{"formula": "Ti9Fe2Ru18B8", "sg": "P4/mbm", "xc": "DFT (r2SCAN)", "average Bader charge of Ti [e]": 1.49, "average Bader charge of Fe [e]": 0.56, "average Bader charge of Ru [e]": -0.69, "average Bader charge of B [e]": -0.26}
{"formula": "Rb2SiP2", "sg": "Ibam", "xc": "r²SCAN+rVV10", "shear elastic modulus [GPa]": 11, "elastic modulus [GPa]": 28}
{"formula": "Y2Mn4Cu3C3", "sg": "C2/c", "xc": "DFT (r2SCAN)", "ρλ product along the least favorable axis [×10⁻¹⁶ Ω m²]": 80.2}
{"formula": "Zr3Co2PdAl3", "sg": "P-62m", "xc": "DFT (r2SCAN)", "incompressibility [GPa]": 140}
{"formula": "bixbyite In2O3", "sg": "Ia-3", "case": "Ge on In's site next to Si on In's site", "xc": "DFT (r2SCAN)", "E_rel (lowest found at r = 5.08 Å, q = +2, zero at the nearest pair) [eV]": 0.55, "E_rel (lowest found at r = 5.13 Å, q = +2, zero at the nearest pair) [eV]": 0.45}
{"formula": "Cs3Pd2Br7", "sg": "I4/mmm", "xc": "r²SCAN+rVV10", "CBM effective mass [m₀]": 1.30}
{"formula": "MnPd6Cu2", "sg": "C2/m", "xc": "DFT (r2SCAN)", "magnitude of the Cu quadrupole coupling constant [MHz]": 4.63, "max. NQR freq. (Cu) [MHz]": 2.36}
{"formula": "ErHg2", "sg": "P6/mmm", "xc": "DFT (r2SCAN)", "crystal density [g/cm³]": 13.60, "decomposition energy (negative if stable) [meV per atom]": 22, "total DOS at the Fermi energy [per eV per atom]": 0.54}
{"formula": "Y3Cu2Zn9", "sg": "Immm", "xc": "DFT (r2SCAN)", "4d-projected electron count per Y site in the occupied bands": 2.8, "occupied Y 4d band center relative to the Fermi level [eV]": -2.15, "3d-projected electron count per Cu site in the occupied bands": 9.8, "occupied Cu 3d band center relative to the Fermi level [eV]": -3.07, "3d-projected electron count per Zn site in the occupied bands": 10, "occupied Zn 3d band center relative to the Fermi level [eV]": -7.46}
{"formula": "Na6CaTi7Te14", "sg": "P-3", "xc": "DFT (r2SCAN)", "remark": "the magnetic order is undecided", "magnetization M [μB per atom]": 0.29}
{"formula": "LaFe6Al6", "sg": "Immm", "xc": "DFT (r2SCAN)", "saturation magnetization [T]": 0.79, "DOS spin polarization at EF [%]": -11}
{"formula": "Sn2GeSi5", "sg": "P3m1", "case": "+0.8% biaxial strain in the (0001) plane", "xc": "HISS+SOC", "energy difference ΔE with respect to the unstrained lattice [meV per atom]": 1.806, "average in-plane stress (σxx + σyy)/2 (tensile > 0) [GPa]": 1.526}
{"formula": "VPd3–CdS (10-10) interface", "xc": "DFT (r2SCAN)", "γ_int [J m-2]": 0.81}
{"formula": "ordered Ga0.8Al0.2P", "sg": "R3m", "xc": "GFN1-xTB (tight binding)", "V/N [Å³/atom]": 22.3}
{"formula": "Cu2CoSiO5", "sg": "C2/m", "xc": "r²SCAN+U", "CBM effective mass [m₀]": 10.00}
{"formula": "In2SbBi", "sg": "P-4m2", "xc": "hybrid DFT (HSE06)", "calculated energy band gap [eV]": 0.00}